DFT results

Task: estimate the MACE-MPA-0 (machine-learned potential) result for tetragonal PZT 50/50 (P4mm) (remark: doubtful: it relaxed to a cell whose proportions differ from the given one's by over 8%).
Answer: unit-cell volume (10 atoms) 146.8 Å³

Task: estimate the r2SCAN+rVV10 result for monoclinic scandium disilicate (P21/c).
Answer: unit cell volume 248.6 Å³, number of formula units Z 2 and volume per atom 11.30 Å³

Task: estimate the HSEsol result for inverse spinel iron orthotitanate (Imma).
Answer: unit cell volume 301.3 Å³ and number of atoms in the cell 28

Q: What does DFT (r2SCAN) give for tetragonal NiPt9Sn2 (P4/mmm)?
A: The conventional cell volume is 188.5 Å³, the number of formula units Z is 1 and the volume per atom is 15.71 Å³.

Q: What does r2SCAN+rVV10 give for BiGe2O6 (P-31m)?
A: The unit cell volume (Z = 1) is 101.5 Å³ and the volume per atom is 11.28 Å³.

Task: estimate the MACE-MPA-0 (machine-learned potential) result for trigonal MgHgZnO3 (P3m1).
Answer: conventional cell volume 84.38 Å³, number of formula units Z 1 and volume per atom 14.06 Å³

Task: estimate the DFT (r2SCAN) result for hexagonal TmMn6InSn5 (P-6m2).
Answer: cell volume (Z = 1) 251.3 Å³

Task: estimate the DFT-LDA result for trigonal SrMg2F6 (P-31m).
Answer: unit cell volume 118.2 Å³ and number of atoms in the cell 9